compound & symmetry & system & theory & Sommerfeld parameter γ [mJ/(mol K²)] \\
\hline
Co$_{2}$PtPd & P4/nmm & - & PBEsol+DMFT & 88.08 \\
Co$_{3}$CuPtNi$_{3}$ & Fmmm & - & PBEsol+DMFT & 194.72 \\
Ni$_{3}$O & P6$_{3}$22 & - & PBEsol+DMFT & 39.832 \\
Ta$_{2}$Nb$_{5}$(10$\bar{1}$1) slab & R$\bar{3}$m & slab thickness = 7.9 Å & PBEsol+DMFT & 25.508 \\